Within HSE, LiTlCaO₃ (space group P2₁/m, No. 11) is found to have a computed smallest valence-to-conduction band separation at the same k-point of 2.70 eV, a computed E_g^SOC of 2.36 eV and a computed lowest direct bandgap including spin-orbit interaction of 2.70 eV.
Ga2ZrI6 (space group R-3) was studied in r2SCAN+SOC, where its r²SCAN bandgap including SOC equals 1.23 eV.
Within HSE, the (10-10) surface of SrCa₂O₃ (space group P-3m1, No. 164) (t_film = 12.0 Å) is found to have an E_vac − E_CBM of 2.1 eV.
cubic Ca₃SnO(100) on B1 LuN(100) was studied in r2SCAN+rVV10 with HSE06 band edges, where its valence band offset E_v(Ca₃SnO) − E_v(LuN) equals 1.92 eV and its conduction band offset E_c(Ca₃SnO) − E_c(LuN) equals 1.10 eV.
Within r2SCAN+rVV10 with HSE06 band edges, monoclinic Al₂O₃(100) on tetragonal MgF₂(100) is found to have a valence band offset E_v(Al₂O₃) − E_v(MgF₂) of 2.73 eV and a conduction band offset E_c(Al₂O₃) − E_c(MgF₂) of -0.27 eV.
Within r²SCAN, Pb₂UO₂(TeO₃)₃ (space group P2₁/c, No. 14) is found to have an energy above hull (E_hull) of 0.0 meV per atom, a cohesive energy (E_coh) of 4.59 eV per atom, a density ρ of 7.27 g/cc and a formation energy per atom including spin-orbit coupling of -1.661 eV per atom. When it is measured, the density is 7.42 g/cm³ (monoclinic, calculated from X-ray cell).
Ni₂MnCl₆ (space group C2/m, No. 12) was studied in r2SCAN+U+rVV10, where its electron m* (∥ b) equals 2.8 mₑ and its electron effective mass at 25° from [101] equals 11 mₑ.
Within r2SCAN+U+rVV10, iron oxychloride (FeOCl) (space group Pmmn, No. 59) (evaluated at temperature T = 300 K) is found to have a wavenumber below which modes carry 50% of the heat in a polycrystal with 100 nm grains of 97 cm⁻¹ and a wavenumber below which modes carry 90% of the heat in a polycrystal with 100 nm grains of 320 cm⁻¹.
Within r2SCAN+U, Ba₂FeSbO₆ (space group Fm-3m, No. 225) (evaluated at temperature T = 600 K) is found to have a Λ_median of heat-carrying phonons of 16 nm, a median heat-carrier speed of 3.3 km/s and a median relaxation time τ of the heat carriers of 4.5 ps.
K₂Hg (space group Cmcm, No. 63) was studied in r²SCAN, where its magnetic moment equals 0.0 μ_B/atom.
SrIr₄Ge₆ (space group I-42m, No. 121) was studied in r²SCAN, where its small-sphere absorption in water over the 400–700 nm range equals 7.4 μm²/μm³ and its small-sphere absorption in water over the 700–1350 nm range equals 4.5 μm²/μm³.
Fe₇Sn₈ (space group P2/m, No. 10) was studied in r²SCAN, where its C46 equals -9.8 GPa.